Simulation summary

SCAN gives Al5Mn (P-62m) a unit-cell volume of 84.04 Å³ and a number of atoms in the cell of 6.

PET-OMat-S (machine-learned potential) predicts that CrW2O9 (P4/mmm) has a unit cell volume (12 atoms) of 168.5 Å³.

LDA gives ordered ZnS0.6Se0.2Te0.2 (Imm2) a volume of the unit cell (20 atoms) of 417.9 Å³.

PBEsol gives ordered HgTe0.75S0.25 (P-43m) a unit cell volume of 257.6 Å³ and a number of atoms in the cell of 8.

r²SCAN gives Dy2CdGe2 (P4/mbm) a volume of the conventional unit cell of 221.2 Å³ and a number of formula units Z of 2.

PBEsol predicts that BiSnAu2 (Amm2) has a volume of the conventional unit cell of 191.5 Å³, a number of formula units Z of 2 and a volume per atom of 23.93 Å³.

HSE06 gives Bi4Pt4Zr2Hf (I-42m) a unit-cell volume of 533.2 Å³ and a number of atoms in the cell of 22.

r²SCAN predicts that PtGeS (Pca2_1) has a cell volume V (12 atoms) of 205.4 Å³.

PBEsol predicts that GaAlLa2O6 (R-3) has a unit cell volume (hexagonal axes) of 337.3 Å³ and a number of formula units Z of 3.

AM05 predicts that bcc Mo has a volume of the unit cell of 30.46 Å³, a number of atoms in the cell of 2 and a volume per atom of 15.23 Å³.

r2SCAN+rVV10 gives HfRaN2 (Cmce) a unit-cell volume of 665.0 Å³ and a number of formula units Z of 8.

MACE-MPA-0 (machine-learned potential) predicts that MnPdCo (P-3m1) (remark: not the ground state) has a conventional cell volume of 81.10 Å³ and a number of formula units Z of 2.

r²SCAN gives RuSi2 (Fm-3m) a unit-cell volume (Z = 4) of 179.7 Å³.

optB88-vdW predicts that tetragonal SrTiO3 (I4/mcm) has a cell volume V (Z = 4) of 242.4 Å³.

r²SCAN predicts that Bi4CuLa2 (P-4m2) has a cell volume (7 atoms) of 210.4 Å³ and a volume per atom of 30.06 Å³.

r²SCAN gives GaPd2 (I4/mcm) a unit cell volume (Z = 4) of 180.0 Å³ and a volume per atom of 15.00 Å³.